According to DFT (r2SCAN), Ti2Ta5Nb5 [C2/m, #12] has a N(E_F) with SOC of 1.42 per eV per atom and a cohesion energy calculated with SO coupling of 6.53 eV per atom.
At the r²SCAN+rVV10 level, Ba2MgAu3Sb4 [P-4m2, #115] shows a N(E_F) with SOC of 0.14 per eV per atom.
According to DFT (r2SCAN), NpRh3H [Pm-3m, #221] has a N(E_F) with SOC of 0.94 per eV per atom.
At the DFT (r2SCAN) level, YSc2AuN [P4/mmm, #123] shows a N(E_F) with SOC of 0.69 per eV per atom.
According to r²SCAN+rVV10, Fr2CuAsI6 [Fm-3m, #225] has a N(E_F) with SOC of 0.04 per eV per atom.
According to DFT (r2SCAN), Hf5Ru4Ag [P4/mmm, #123] has a N(E_F) with SOC of 0.33 per eV per atom.
At the DFT (r2SCAN) level, HfZrAsP [P-6m2, #187] shows a N(E_F) with SOC of 0.25 per eV per atom.
At the r²SCAN+rVV10 level, Cu2HgGeTeSe3 [Cm] shows a N(E_F) with SOC of 0.013 per eV per atom.
At the DFT (r2SCAN) level, HfCo4Ga [F-43m, #216] shows a N(E_F) with SOC of 1.36 per eV per atom.
According to r²SCAN+rVV10, Rb2USe3S [Immm] has a N(E_F) with SOC of 0.06 per eV per atom.
At the DFT (r2SCAN) level, VNi2Pt2 [C2/c, #15] shows a N(E_F) with SOC of 0.99 per eV per atom and a cohesion energy calculated with SO coupling of 5.13 eV per atom.
At the DFT (r2SCAN) level, ThPSe [P4/nmm] shows a N(E_F) with SOC of 0.19 per eV per atom.